Computed values

Within r2SCAN+U, Rb2NiF4 (I4/mmm) is found to have an AFM ordering temperature (T_N) of 69 K, a T_MFA of 169 K, a Curie-Weiss temperature θ_CW of -174 K, a magnon bandwidth of 43 meV and a maximum magnon velocity of 19 km s⁻¹. In the lab, it shows a Néel temperature of 91 K.

Within r2SCAN+U, MoGaO4 (I41md) is found to have an AFM ordering temperature (T_N) of 20 K, a T_MFA of 32 K, a Curie-Weiss temperature θ_CW of -41 K, a magnon bandwidth of 21 meV, a maximum magnon velocity of 6.5 km s⁻¹ and a smallest spin wave velocity of 2.7 km s⁻¹.

Within r²SCAN, AgZn2WO6 (C2/m) is found to have an AFM ordering temperature (T_N) of 13 K, a T_MFA of 33 K and a Curie-Weiss temperature θ_CW of -34 K.

Within r2SCAN+U, cubic double perovskite FeCoLa2O6 is found to have an AFM ordering temperature (T_N) of 57 K, a T_MFA of 94 K, a Curie-Weiss temperature θ_CW of 44 K, a magnon bandwidth of 13 meV, a maximum magnon velocity of 3.9 km s⁻¹ and a smallest spin wave velocity of 1.7 km s⁻¹.